{"formula": "CoRu7", "sg": "P-6m2", "case": "absolute temperature 600 K", "xc": "DFT (r2SCAN)", "median MFP of heat-carrying phonons [nm]": 12, "median v_g (heat carriers) [km/s]": 2.3, "median phonon lifetime (heat-carrying modes) [ps]": 5.9}
{"formula": "Sr3Ga3TaSi2O14", "sg": "P321", "case": "at 600 K", "xc": "DFT (r2SCAN)", "median MFP of heat-carrying phonons [nm]": 5.2, "median v_g (heat carriers) [km/s]": 2.4, "median phonon lifetime (heat-carrying modes) [ps]": 2.1}
{"formula": "FeNbO3F", "sg": "P21/m", "case": "at 300 K", "xc": "r²SCAN+U", "median MFP of heat-carrying phonons [nm]": 11, "median v_g (heat carriers) [km/s]": 3.1, "median phonon lifetime (heat-carrying modes) [ps]": 2.9}
{"formula": "Ba3CoScO6", "sg": "R-3c", "case": "absolute temperature 600 K", "xc": "r²SCAN+U", "median MFP of heat-carrying phonons [nm]": 11, "median v_g (heat carriers) [km/s]": 2.9, "median phonon lifetime (heat-carrying modes) [ps]": 4.6}
{"formula": "Mn2CrGeS6", "sg": "R3", "case": "absolute temperature 600 K", "xc": "DFT (r2SCAN)", "median MFP of heat-carrying phonons [nm]": 14, "median v_g (heat carriers) [km/s]": 2.9, "median phonon lifetime (heat-carrying modes) [ps]": 3.9}
{"formula": "Cs8Ta6O19", "sg": "I4/m", "case": "at 600 K", "xc": "DFT (r2SCAN)", "median MFP of heat-carrying phonons [nm]": 3.3, "median v_g (heat carriers) [km/s]": 1.3, "median phonon lifetime (heat-carrying modes) [ps]": 2.9}
{"formula": "spinel CdFe2O4", "sg": "Fd-3m", "case": "at 300 K", "xc": "r²SCAN+U", "median MFP of heat-carrying phonons [nm]": 79, "median v_g (heat carriers) [km/s]": 3.0, "median phonon lifetime (heat-carrying modes) [ps]": 21}
{"formula": "YbVO4 (ytterbium vanadate)", "sg": "I41/amd", "case": "absolute temperature 600 K", "xc": "DFT (r2SCAN)", "median MFP of heat-carrying phonons [nm]": 8.4, "median v_g (heat carriers) [km/s]": 2.8, "median phonon lifetime (heat-carrying modes) [ps]": 3.0}
{"formula": "ZrVO4", "sg": "C2/m", "case": "at 300 K", "xc": "r²SCAN+U", "median MFP of heat-carrying phonons [nm]": 34, "median v_g (heat carriers) [km/s]": 3.2, "median phonon lifetime (heat-carrying modes) [ps]": 8.3}
{"formula": "BaSn(PO4)2", "sg": "P-3", "case": "absolute temperature 300 K", "xc": "DFT (r2SCAN)", "median MFP of heat-carrying phonons [nm]": 10, "median v_g (heat carriers) [km/s]": 2.4, "median phonon lifetime (heat-carrying modes) [ps]": 4.3}
{"formula": "Sr3Pd2O6", "sg": "C2/c", "case": "absolute temperature 300 K", "xc": "DFT (r2SCAN)", "median MFP of heat-carrying phonons [nm]": 32, "median v_g (heat carriers) [km/s]": 2.8, "median phonon lifetime (heat-carrying modes) [ps]": 9.8}
{"formula": "AgAlGeSe4", "sg": "I-4", "case": "absolute temperature 600 K", "xc": "r²SCAN+rVV10", "median MFP of heat-carrying phonons [nm]": 31, "median v_g (heat carriers) [km/s]": 1.8, "median phonon lifetime (heat-carrying modes) [ps]": 15}
{"formula": "ordered Mg0.5Hg0.25Zn0.25Se", "sg": "I-42m", "case": "absolute temperature 300 K", "xc": "r²SCAN+rVV10", "median MFP of heat-carrying phonons [nm]": 20, "median v_g (heat carriers) [km/s]": 1.7, "median phonon lifetime (heat-carrying modes) [ps]": 16}
{"formula": "TiOBr (titanium(III) oxybromide)", "sg": "Pmmn", "case": "absolute temperature 600 K", "xc": "r²SCAN+U+rVV10", "median MFP of heat-carrying phonons [nm]": 7.0, "median v_g (heat carriers) [km/s]": 2.9, "median phonon lifetime (heat-carrying modes) [ps]": 2.9}
{"formula": "Pt2CrSe6", "sg": "C2/m", "case": "absolute temperature 300 K", "xc": "r²SCAN+rVV10", "median MFP of heat-carrying phonons [nm]": 46, "median v_g (heat carriers) [km/s]": 1.9, "median phonon lifetime (heat-carrying modes) [ps]": 21}
{"formula": "Ca4P2Te", "sg": "Fd-3m", "case": "absolute temperature 300 K", "xc": "r²SCAN+rVV10", "median MFP of heat-carrying phonons [nm]": 22, "median v_g (heat carriers) [km/s]": 2.3, "median phonon lifetime (heat-carrying modes) [ps]": 11}